{"compound": "YPd₈In₂", "space_group": "C2/m, monoclinic", "method": "r²SCAN", "C_abs/V of a small sphere in water (400–700 nm) [μm²/μm³]": 19, "C_abs/V of a small sphere in water (700–1350 nm) [μm²/μm³]": 5.5}
{"compound": "Y₃Ir₂AuIn₃", "space_group": "P6̄2m, hexagonal", "method": "r²SCAN", "C_abs/V of a small sphere in water (400–700 nm) [μm²/μm³]": 16, "C_abs/V of a small sphere in water (700–1350 nm) [μm²/μm³]": 5.7}